1. K$_2$SeI$_2$Br$_4$ (I4/m, #87): r2SCAN+rVV10 energy above hull 30 meV/atom, cohesive energy 2.41 eV/atom, density 4.04 g/cm³, formation energy with spin-orbit coupling -0.916 eV/atom
2. ordered Ga$_{0.75}$Al$_{0.25}$N (P-43m, #215), neutral aluminum vacancy defect, under aluminum-rich conditions: r²SCAN formation energy 9.38 eV
3. nickel monoaluminide (110) (Pm-3m)/magnesium(0001) (P6$_3$/mmc) interface: r2SCAN+rVV10 work of separation 2.07 J/m², shortest distance across 2.49 Å, contact potential 1.02 eV
4. RuCu$_2$Al$_3$ (P4/mmm, #123): r²SCAN mean Bader charge (Ru) -2.69 e, mean Bader charge (Cu) -1.22 e, mean Bader charge (Al) 1.71 e
5. CoC$_4$O$_4$·6H$_2$O (P2$_1$/c, #14): r2SCAN+U+rVV10 shifted to the HSE06 gap onset of direct absorption at 1 per μm 3.99 eV, calculated onset above band gap 0.13 eV, onset of direct absorption at 10 per μm 5.28 eV, direct absorption at 589 nm 0.00 per μm, efficiency of an ideal solar cell 0.5 μm thick by direct absorption 0.0 %
6. Pt$_2$CoAl$_3$ (P4/mmm, #123), -1.5% strain applied along the [110] axis: HISS calculated band gap 0.00 eV
7. Ga3AlAs3Sb (R3m): r²SCAN electron effective mass 0.05 electron masses
8. A15 Ti$_3$Ir (Pm-3n, #223): RPBE formation energy -0.56 eV per atom
9. Ti2CoCuAl4 (R-3m), -1% biaxial strain in the (11-20) plane: r²SCAN density of states within about 0.2 eV of the Fermi level 0.719 states/eV per atom, energy relative to the unstrained cell 1.132 meV/atom, mean in-plane stress, positive in tension -1.452 GPa
10. LaPtSi$_3$ (Fmm2, #42): SOGGA density of states within about 0.4 eV of the Fermi level 0.306 states/eV per atom
11. Ti$_3$NbC$_4$ (R-3m, #166): GFN1-xTB (tight binding) bulk modulus 264 GPa
12. Ce$_3$PdS$_6$ (Cmc2$_1$, #36): r²SCAN volume 23.2 Å³ per atom
13. Cs$_8$At$_3$Br$_4$ (C2/m, #12): r2SCAN+rVV10 electrons outside the atoms per formula unit 0.41
14. Ge4RuP4 (P1), -2.25% uniaxial strain along [100], other dimensions held: r²SCAN calculated smallest direct gap 1.417 eV
15. V$_4$FeRu$_3$ (Pmmm, #47): r²SCAN elastic constant (C44) 57.9 GPa, elastic constant (C55) 107 GPa, elastic constant (C66) 103 GPa
16. NaB(OH)4 (P212121): r²SCAN largest longitudinal e 0.35 C/m², largest longitudinal d 9.3 pC/N, largest shear d 28.9 pC/N, size of hydrostatic d 0.0 pC/N, largest longitudinal g 172 mV m/N, largest thickness coupling k2 3.9 %
17. CdHg$_3$Mg$_4$S$_2$Se$_6$ (Cm, #8), +2% strain applied along the [010] axis: PBEsol+D3(BJ) hole mass (harmonic mean over directions) 0.228 m_e
18. SrPt$_4$As$_6$ (C2/c, #15), p-type conduction: r2SCAN + SOC (remark: The undoped crystal's own electrons and holes change the coefficient by 10 μV/K or more up to 10¹⁹ per cm³ at 600 K and up to 10²⁰ at 900 K, and the second set's often at heavier doping and lower temperature too. Those values, of which some even have their sign reversed, hang on the gap, and on giving electrons and holes the same relaxation time. r2SCAN usually makes a gap too narrow. HSE06 gives these bands a gap of 0.49 eV) Seebeck coefficient at 600 K (doping 1e+18 per cm³) 20 μV/K, Seebeck coefficient at 600 K (doping 1e+19 per cm³) 347 μV/K, Seebeck coefficient at 600 K (doping 1e+20 per cm³) 240 μV/K, Seebeck coefficient at 600 K (doping 1e+21 per cm³) 76 μV/K
19. Zr$_3$IrPtAuZn$_3$ (P-6, #174): r²SCAN elastic constant (C11) 239 GPa, elastic constant (C12) 116 GPa, elastic constant (C13) 126 GPa, elastic constant (C33) 175 GPa, elastic constant (C44) 73.2 GPa
20. NaFePO$_4$ (P2$_1$/c, #14): r2SCAN+U bulk modulus 48 GPa
21. infinite-layer LaNiO$_2$: r²SCAN bulk modulus 160 GPa
22. Pd3Te (Fm-3m): r²SCAN colour CIELAB (L*) 79, colour CIELAB (a*) -6, colour CIELAB (b*) 10, colour CIELAB (C*) 12
23. Ba$_8$Bi$_5$F (I-4, #82): r2SCAN+rVV10 electrons per atom (filled shells, F 2p) 5.8, band centre from the valence band top (filled shells, F 2p) -4.81 eV
24. Ti$_3$Ir$_2$Au (P4/mmm, #123): r²SCAN reflectance (450 nm) 51 %, reflectance (550 nm) 55 %, reflectance (633 nm) 51 %, reflectance (650 nm) 52 %
25. Ti$_2$NbCu$_{12}$ (I4/m, #87), under 15 GPa pressure: r²SCAN volume 11.6 Å³ per atom
26. C$_{36}$H$_{36}$Fe$_2$O$_2$S$_2$Sn (P1, #1): r2SCAN+rVV10 field gradient Vzz (Sn) 12.6 ×10²¹ V/m², field gradient's asymmetry (Sn) 0.83
27. Ba$_4$ZnNb$_3$O$_{12}$ (Im-3m, #229): r²SCAN (remark: metallic, and in good metals electrons carry most of the heat) bulk over shear modulus 2.13, longitudinal sound speed 6.36 km/s, transverse sound speed 3.42 km/s, mean sound speed 3.82 km/s, Debye temperature 474 K, minimum lattice thermal conductivity 1.3 W/(m K)
28. FeCo$_3$Ge (Cmcm, #63), under 2 GPa pressure: r²SCAN lattice constant a 3.989 Å, lattice constant b 14.24 Å, lattice constant c 3.994 Å, density 8.938 g/cm³, mean distance to the nearest neighbour 2.439 Å, shortest distance from Ge to its first shell of neighbours 2.444 Å
29. CsKCaH$_4$ (I4mm, #107): mTASK hole mass (harmonic mean over directions) 1.948 m_e
30. Mn3Ni24Ge5 (Pm-3m): r²SCAN formation energy -0.20 eV per atom
31. VFeCoIn (F-43m, #216): PBEsol (remark: not the ground state) formation energy 0.03 eV per atom
32. As$_2$Te$_2$S (R-3m, #166), interstitial chlorine atom: r2SCAN+rVV10, against HSE06's band edges (remark: relaxed again to a volume 8% larger than its try's) defect's donor level, below the conduction-band bottom 0.39 eV, defect's acceptor level, above the valence-band top 0.62 eV, defect's deepest level, from the nearer band edge 0.39 eV